DFT results

tetragonal HgPbK2F6 [P4mm, tetragonal] by r2SCAN meta-GGA -> cell volume per atom 19.9 Å³ per atom
tetragonal WCu2O4 [I41/amd, tetragonal] by r2SCAN meta-GGA -> calculated density 5.93 g/cm³, formation energy ΔEcp relative to the most competing phases 103 meV/atom, cohesive energy 5.31 eV/atom
monoclinic SrS2C2N2 [C2/c, monoclinic], sulfur-on-nitrogen antisite (S_{N}) by r2SCAN with HSE06 band edges -> E_ZPL (electron capture, initial charge +1) 2.70 eV, mean energy of the phonons coupled to electron capture by a center of charge +1 35 meV, luminescence band maximum for radiative capture of an electron by the defect with charge +1 1.77 eV
tetragonal GdNaO2 [I41/amd, tetragonal] by r2SCAN meta-GGA -> average on-site plus induced spin moment μs per Gd 7 Bohr magnetons
Na4ZnP2 [R-3m] by r2SCAN meta-GGA -> shear modulus G 14 GPa, Young's modulus E 35 GPa
F-43m AlSb(100)/I-42d ZnSnSb2(100) heterointerface, lattice match 3 by r2SCAN+rVV10 with HSE06 band edges (remark: not checked against measurements) -> barrier height for holes going from AlSb to ZnSnSb2 -0.62 eV, barrier height for electrons going from ZnSnSb2 to AlSb 0.57 eV
hexagonal AlSc3 [P63/mmc, hexagonal] by GGA-PBEsol -> calculated density 3.20 g/cm³, formation energy ΔEcp relative to the most competing phases -11 meV/atom, density of states at the Fermi level 1.49 per eV per atom
orthorhombic Er2SeS2 [Immm, orthorhombic] by HSE06+D3 -> ΔEf -2.29 eV/atom
Sn4Al, (001)-oriented slab, about 13 Å thick by GGA-PBEsol -> cell parameter a 6.336 Å, cell length b 6.863 Å, mean nearest-neighbour (NN) spacing 2.858 Å, geometric thickness (center to center of the outermost atoms) 11.79 Å
keatite (SiO2), palladium dopant on a silicon site (Pd_{Si}) (site 1 of 2), 1 in 12 by HSE06 hybrid DFT -> cell parameter a 7.386 Å, c lattice constant 9.122 Å, mean dopant–neighbour distance over the 4 closest atoms 1.901 Å, relative change in mean atomic volume -3.018 %
hexagonal ordered CaTe0.5S0.5 [P63/mmc, hexagonal] by r2SCAN+rVV10 -> elastic modulus c11 90.6 GPa, elastic modulus c12 29.8 GPa, elastic modulus c13 30.9 GPa, elastic modulus c33 93.4 GPa, elastic modulus c44 40.6 GPa
rhombohedral AlFe3 [R-3m, rhombohedral] by r2SCAN meta-GGA -> first-neighbor distance r(Fe–Al) 2.52 Å, shortest Fe–Fe bond length 2.52 Å
InTcI6 [C2/m] by HSE06 hybrid DFT -> calculated electronic band gap 1.52 eV
Sc2Mn2Ge2C [C2/m] by r2SCAN meta-GGA -> volume dependence of the magnetic moment, ∂ln m/∂ln V 1.57, bulk modulus of elasticity 102 GPa
monoclinic YbTl2P2S7 [C2/m, monoclinic] by r2SCAN+rVV10 -> magnetic moment 0.00 μ_B/atom
Sr2PbTiO6 [P21/c] by r2SCAN, averaged at 300 K, over all directions -> average hole effective mass 3.01 m0
monoclinic Pd3AsSe(100) slab [C2/m, monoclinic], 15.3 Å film by r2SCAN+rVV10 -> average DOS within approximately ±0.2 eV of the Fermi level 0.492 states/eV per atom
InGa2As3 [Cmc21] by r2SCAN+rVV10 -> bulk modulus B 69 GPa
tetragonal TaNdNaKO5 [P4/nmm, tetragonal], sodium-on-potassium antisite (Na_{K}), in the growth that favours it most by r2SCAN with HSE06 band edges -> formation energy with the Fermi level at midgap 0.52 eV
MgO, scandium-aluminum pair (Sc_{Mg}–Al_{Mg}) by HSE06 hybrid DFT (remark: shallow levels aren't counted) -> highest stable charge state 2 e, most negative stable charge state 1 e
tetragonal Zn3Co4Ta [I4/mmm, tetragonal] by r2SCAN meta-GGA -> DOS at the Fermi level 0.37 per eV per atom
conichalcite CaCuAsO5H by r2SCAN+U -> Curie-Weiss temperature θCW 5.3 K
triclinic Ge2S5 [P-1, triclinic], at 300 K by r2SCAN+rVV10 -> 50% thermal conductivity accumulation frequency at 100 nm grain size 27 1/cm, 90% thermal conductivity accumulation frequency at 100 nm grain size 107 1/cm
orthorhombic Al3AuSr2 [Fmmm, orthorhombic] by r2SCAN meta-GGA -> elastic modulus c44 34.6 GPa, elastic modulus c55 28.8 GPa, elastic modulus c66 26.2 GPa